Simulation summary

## WMo$_{2}$Ge$_{6}$ (space group #69)
DFT (PBEsol) results
unit-cell volume (36 atoms): 535.2 Å³

## Ti2AuN MAX phase
DFT (r2SCAN) results
unit cell volume: 106.6 Å³
number of atoms in the cell: 8

## Ca$_{10}$AlTi$_{8}$NbSi$_{10}$O$_{50}$ (space group #2)
DFT (r2SCAN) results
volume of the unit cell (Z = 1): 920.0 Å³
volume per atom: 11.50 Å³

## titania (space group #181)
DFT (r2SCAN) results
cell volume V (9 atoms): 177.2 Å³

## double perovskite cesium silver indium bromide
DFT (PBEsol) results
unit cell volume (Z = 4): 1301 Å³

## KLaTe$_{2}$ (space group #166)
PET-MAD-S 1.6 (machine-learned potential) results
volume of the unit cell (hexagonal axes, Z = 3): 468.5 Å³

## NaSrBi (space group F-43m)
TM results
cell volume V: 457.0 Å³
number of formula units Z: 4

## Hf3Co2Si3 (space group Cmcm)
DFT (r2SCAN) results
unit cell volume: 478.4 Å³
number of formula units Z: 4
volume per atom: 14.95 Å³